tetragonal Al2 Cu1 O4 [I4_1/amd] by r²SCAN+U → unit cell volume (Z = 4) 261.5 Å³
clinopyroxene NaGe2VO6 by r²SCAN+U → unit cell volume 463.2 Å³, number of formula units Z 4
tetragonal O6 Sn1 Sr2 Ti1 [P4/mmm] by MACE-MPA-0 (machine-learned potential) → unit-cell volume (Z = 1) 130.1 Å³
monoclinic Al2 Ni1 Pd1 [P2_1] by MACE-MPA-0 (machine-learned potential) → unit cell volume 108.4 Å³, number of formula units Z 2
cubic Ba1 O3 Tc1 [Pm-3m] by r²SCAN → cell volume V (Z = 1) 65.85 Å³
monoclinic S3 Se5 V3 Zr1 [Cm] by r²SCAN+D3(BJ) → volume of the unit cell (Z = 2) 492.3 Å³, volume per atom 20.51 Å³
Pb2Mo2NO5 [P4/mmm] by MACE-MPA-0 (machine-learned potential) → unit-cell volume 137.3 Å³, number of atoms in the cell 10
rock-salt RbH [Fm-3m] by GGA-PBE → cell volume (Z = 4) 221.7 Å³